First-principles data

Compound	Symmetry	Method	Remark	Result
Co2PtPd	P4/mmm	PBEsol	-	total magnetic moment per formula unit 4.42 μB
YInHfTe5	I4mm	r²SCAN+rVV10	-	total spin moment per formula unit 0.00 μB
orthorhombic CdSeO4 (cadmium selenate)	Pmn21, #31	r²SCAN+rVV10	-	net moment 0.00 μB/formula unit
monoclinic CaCo3ZnAl	P2/m, #10	optB88-vdW	another spin order may be lower	net moment per formula unit 2.91 μB